Computed values

Zr5Te4 (I4/m), (310) surface, ending in Te (out of ZrTe) over Zr, Te, Zr (out of ZrTe) and Zr by r2SCAN → work function φ 3.49 eV
L21 YPd2In(111) surface, terminated by a half layer of In, with Pd beneath by r2SCAN → work function φ 4.29 eV
rhombohedral La2CuAl6Si4 (lanthanum copper aluminum silicide) (#166), (10-11)-oriented surface, d_slab = 7.2 Å by WC → work function φ 3.30 eV
tetragonal Mn2AlSi (manganese aluminum silicide) (#139), (100)-oriented surface, d_slab = 7.5 Å by AM05 → work function φ 4.28 eV